Simulation summary

formula; symmetry; method; remark; result
double perovskite Ca2FeO6W; -; r2SCAN+U; -; "conventional cell volume 236.0 Å³; number of formula units Z 2"
CeScS2 (cerium scandium sulfide); #227; DFT-PBE; -; conventional cell volume (Z = 16) 1304 Å³
In8S2Se3Te3; #6; SevenNet-l3i5+D3(BJ) (machine-learned potential); -; "conventional cell volume 497.9 Å³; number of formula units Z 1"
Cs2NaFe3F12 (cesium sodium iron fluoride); #12; PBE+U; -; conventional cell volume (36 atoms) 620.3 Å³
Cs2AgYbCl6 (cesium silver ytterbium chloride); #225; r2SCAN+rVV10; -; conventional cell volume (Z = 4) 1170 Å³
FeB-type manganese monoboride; -; PET-OMat (a learned potential that was trained on PBE), at its own relaxed structure and not DFT's; -; "conventional cell volume 67.04 Å³; number of atoms in the cell 8"
K2Ag2ThS4 (potassium silver thorium sulfide); #12; DFT-r2SCAN; -; "conventional cell volume (18 atoms) 454.8 Å³; volume per atom 25.26 Å³"
sodium zinc antimonide (NaZnSb); #129; DFT-r2SCAN; -; conventional cell volume (Z = 2) 145.4 Å³
RbCuMo2O8 (rubidium copper molybdenum oxide); #147; DFT-r2SCAN; -; conventional cell volume (12 atoms) 191.9 Å³
Pb2SSe3Zn2; #160; DFT-r2SCAN; -; "conventional cell volume (hexagonal axes) 684.0 Å³; number of atoms in the cell 24; volume per atom 28.50 Å³"
Mn7Cr intermetallic; #139; r2SCAN+rVV10; doubtful; "conventional cell volume 242.9 Å³; number of formula units Z 2"
Hg4SeTe3; #160; DFT-PBEsol; -; "conventional cell volume (hexagonal axes) 793.2 Å³; number of formula units Z 3"
Tl2ZnSiTe4; I-42m; PET-OMat-S (machine-learned potential); -; "conventional cell volume 511.6 Å³; number of atoms in the cell 16; volume per atom 31.97 Å³"
IMoSe; #216; rev-vdW-DF2; -; "conventional cell volume (48 atoms) 1161 Å³; volume per atom 24.19 Å³"
K2AgAs (potassium silver arsenide); #63; r2SCAN+rVV10; -; "conventional cell volume (16 atoms) 463.4 Å³; volume per atom 28.96 Å³"
Y2MnCoO6 (yttrium manganese cobalt oxide); #187; DFT-PBEsol; not the ground state; conventional cell volume (Z = 1) 120.1 Å³
LiCa7Mg16F48 (lithium calcium magnesium fluoride); #1; DFT-r2SCAN; -; conventional cell volume (72 atoms) 927.4 Å³
Cd2Ru3O8; C2/m; DFT-r2SCAN; doubtful; conventional cell volume (Z = 2) 314.7 Å³
Y6CuAg2; P-62m; r2SCAN+rVV10; -; "conventional cell volume 238.0 Å³; number of formula units Z 1"
Zn5S2SeTe2; R3m; DFT-HSE06; -; conventional cell volume (hexagonal axes, 30 atoms) 722.9 Å³
At2Ge; #164; r2SCAN+rVV10; -; "conventional cell volume 113.4 Å³; number of atoms in the cell 3"
YAuBi2; I4/mmm; r2SCAN+rVV10; -; "conventional cell volume 413.3 Å³; number of formula units Z 4; volume per atom 25.83 Å³"
Li5Cr2H13 (lithium chromium hydride); #12; DFT-r2SCAN; -; "conventional cell volume 315.6 Å³; number of atoms in the cell 40"
Ca3Pa2PuP6; C2/m; DFT-r2SCAN; -; "conventional cell volume (Z = 2) 576.2 Å³; volume per atom 24.01 Å³"
tetragonal perovskite sodium tantalate; -; DFT (LDA); -; conventional cell volume (10 atoms) 115.9 Å³
cristobalite-like GeSe2; I-42d; PET-OMat-S (machine-learned potential); -; "conventional cell volume 359.5 Å³; number of atoms in the cell 12; volume per atom 29.95 Å³"
RbSr2V3O10 (rubidium strontium vanadium oxide); #123; PBE+U; -; conventional cell volume (16 atoms) 213.9 Å³
HfPdCuIn intermetallic; #216; PET-MAD-S 1.6 (machine-learned potential); -; "conventional cell volume 269.6 Å³; number of atoms in the cell 16"
HfMoSi (hafnium molybdenum silicide); #69; DFT-PBEsol; -; "conventional cell volume 381.0 Å³; number of formula units Z 8; volume per atom 15.88 Å³"
HfTa2Zr3N6 (hafnium tantalum zirconium nitride); #187; HISS; -; "conventional cell volume 134.7 Å³; number of formula units Z 1; volume per atom 11.23 Å³"
MgHg3Se4 (magnesium mercury selenide); #25; SevenNet-l3i5 (machine-learned potential); -; "conventional cell volume 240.0 Å³; number of formula units Z 1; volume per atom 30.01 Å³"
ClPdSe; #2; r2SCAN+rVV10; -; "conventional cell volume (12 atoms) 262.1 Å³; volume per atom 21.84 Å³"